Simulation summary

1. LaCuTeS [P21/c, No. 14]: DFT (r2SCAN) conventional cell volume (16 atoms) 380.0 Å³
2. HfTiO4 [P21/m]: PBEsol+U+D3(BJ)-ATM volume of the conventional unit cell (12 atoms) 125.5 Å³
3. WIrNi2Ge2 [P4mm, No. 99]: PET-OMat-S (machine-learned potential) unit cell volume (Z = 1) 82.33 Å³, volume per atom 13.72 Å³
4. TaVS5 [C2/m, No. 12]: DFT-PBEsol conventional cell volume (Z = 4) 862.2 Å³
5. CdPb3Zn4Se8 [P3m1, No. 156]: r²SCAN+rVV10 unit cell volume (Z = 1) 448.4 Å³
6. Ag2HgSiOSe3 [Cm, No. 8]: DFT-PBEsol unit cell volume 367.5 Å³, number of atoms in the cell 16, volume per atom 22.97 Å³
7. Li2TiO3 [Cmmm, No. 65]: SCAN+rVV10 conventional cell volume 109.0 Å³, number of atoms in the cell 12
8. Lu3GeS2 [P-3m1, No. 164]: r²SCAN+D3(BJ)-ATM+SOC unit-cell volume (Z = 1) 124.1 Å³
9. Ba2Pr7P6 [R-3m, No. 166]: r²SCAN+rVV10 unit cell volume (hexagonal axes) 1429 Å³, number of formula units Z 3
10. Tl4ICl3 [R3m]: r²SCAN+rVV10 unit cell volume (hexagonal axes, 24 atoms) 802.3 Å³
11. MgSn2S3 [Immm, No. 71]: DFT-PBEsol unit-cell volume (12 atoms) 262.8 Å³
12. ZrTaN3 [Cm]: DFT (r2SCAN) conventional cell volume 347.1 Å³, number of formula units Z 6, volume per atom 11.57 Å³